First-principles data

With r²SCAN, we obtain for Y3Co2Zn (P4/mmm) (remark: another spin order may be lower) a magnetic moment of 1.06 μB/formula unit.
With r2SCAN+SOC, we obtain for tetragonal C2 Cr2 N3 Zr3 (I4mm) (remark: another spin order may be lower) a magnetic moment of 5.69 μB/formula unit.
Calculations on ScMn2Al4 (I4/mmm) with GGA-PBEsol (remark: other calculations of this phase find no net moment) yield a magnetic moment of 3.23 μB/formula unit.
Calculations on tetragonal intermetallic TiAg2 (P4/nmm) with r²SCAN yield a magnetic moment of 0.00 μB/formula unit.
Calculations on VSnSe4 (P2/m) with DFT-LDA yield a magnetic moment of 0.00 μB/formula unit.
Calculations on TlAgW2O8 (P-1) with r²SCAN yield a magnetic moment of 0.00 μB/formula unit.
Calculations on L12 LiAl3 with r²SCAN yield a magnetic moment of 0.00 μB/formula unit.
With r²SCAN, we obtain for trigonal intermetallic Li2SrEuBi2 (P-3m1) (remark: the magnetic order is undecided) a magnetic moment of 0.00 μB/formula unit.
With TM, we obtain for SrFe2Se4 (I4/m) (remark: other calculations of this phase find no net moment) a magnetic moment of 6.00 μB/formula unit.
Calculations on Zr5Sb3 (P63/mcm) with r²SCAN yield a magnetic moment of 1.32 μB/formula unit.
Calculations on rhombohedral zinc manganese tin oxide (ZnMnSn2O6) (R3) with r²SCAN yield a magnetic moment of 0.00 μB/formula unit.
Calculations on trigonal Ge2 O6 Pb1 (P-31m) with r²SCAN yield a magnetic moment of 0.00 μB/formula unit.
With r²SCAN, we obtain for α-Sm2S3 (Pnma) (remark: 4f moments left out) a magnetic moment of 0.00 μB/formula unit.
Calculations on orthorhombic hafnium nickel germanide (Hf9Ni5Ge8) (Immm) with GGA-PBE yield a magnetic moment of 0.00 μB/formula unit.
Calculations on Ba3Sc4O9 (R-3) with r²SCAN yield a magnetic moment of 0.00 μB/formula unit.
Calculations on Na3Cr(PO4)2 (C2/m) with r²SCAN yield a magnetic moment of 0.00 μB/formula unit.